Li<sub>4</sub>Y<sub>3</sub>NpTe<sub>8</sub> (space group #166)
functional: r2SCAN+rVV10
valence band edge splitting ΔE<sub>v</sub> between spin channels: 0.57 eV
opposite-spin conduction band edge above the CBM: 0.13 eV

AgCu<sub>2</sub>SiF<sub>8</sub> (space group #2)
functional: r2SCAN+U
valence band edge splitting ΔE<sub>v</sub> between spin channels: 1.25 eV
opposite-spin conduction band edge above the CBM: 1.32 eV

AlCr<sub>5</sub>S<sub>8</sub> (space group #216)
functional: r2SCAN
valence band edge splitting ΔE<sub>v</sub> between spin channels: 1.48 eV
opposite-spin conduction band edge above the CBM: 0.14 eV

MgMnV4O12 (space group C2)
functional: r2SCAN+U
valence band edge splitting ΔE<sub>v</sub> between spin channels: 1.30 eV
opposite-spin conduction band edge above the CBM: 0.05 eV

Rb<sub>2</sub>AgPu<sub>3</sub>O<sub>12</sub> (space group #166)
functional: r2SCAN+U
valence band edge splitting ΔE<sub>v</sub> between spin channels: 0.01 eV
opposite-spin conduction band edge above the CBM: 0.04 eV

CeLaLi<sub>2</sub>S<sub>4</sub> (space group P2/m)
functional: r2SCAN
valence band edge splitting ΔE<sub>v</sub> between spin channels: 1.87 eV
opposite-spin conduction band edge above the CBM: 0.11 eV

RbLaPuCl<sub>6</sub> (space group #163)
functional: r2SCAN+U
valence band edge splitting ΔE<sub>v</sub> between spin channels: 4.84 eV
opposite-spin conduction band edge above the CBM: 0.07 eV

In<sub>2</sub>AlCrO<sub>6</sub> (space group #146)
functional: r2SCAN+U
valence band edge splitting ΔE<sub>v</sub> between spin channels: 0.99 eV
opposite-spin conduction band edge above the CBM: 0.06 eV

Ba<sub>2</sub>AlAmO<sub>5</sub> (space group #4)
functional: r2SCAN
valence band edge splitting ΔE<sub>v</sub> between spin channels: 2.78 eV
opposite-spin conduction band edge above the CBM: 1.32 eV

C26H16CuN4O4 (space group P-1)
functional: r2SCAN+rVV10
valence band edge splitting ΔE<sub>v</sub> between spin channels: 0.67 eV
opposite-spin conduction band edge above the CBM: 0.02 eV

spinel CoCr2O4 (space group Fd-3m)
functional: r2SCAN+U
valence band edge splitting ΔE<sub>v</sub> between spin channels: 0.85 eV
opposite-spin conduction band edge above the CBM: 0.32 eV

Zn<sub>2</sub>Cr<sub>3</sub>O<sub>8</sub> (space group #186)
functional: r2SCAN+U
valence band edge splitting ΔE<sub>v</sub> between spin channels: 0.60 eV
opposite-spin conduction band edge above the CBM: 2.01 eV

Cs3AmF8 (space group I4/mmm)
functional: r2SCAN
valence band edge splitting ΔE<sub>v</sub> between spin channels: 0.71 eV
opposite-spin conduction band edge above the CBM: 1.40 eV

La2CoF8 (space group C2/m)
functional: r2SCAN+U
valence band edge splitting ΔE<sub>v</sub> between spin channels: 0.81 eV
opposite-spin conduction band edge above the CBM: 0.76 eV

Li<sub>3</sub>Cr<sub>2</sub>TiSe<sub>6</sub> (space group #12)
functional: r2SCAN
valence band edge splitting ΔE<sub>v</sub> between spin channels: 0.74 eV
opposite-spin conduction band edge above the CBM: 0.25 eV

EuSnI<sub>4</sub> (space group #10)
functional: r2SCAN+rVV10
valence band edge splitting ΔE<sub>v</sub> between spin channels: 1.90 eV
opposite-spin conduction band edge above the CBM: 0.04 eV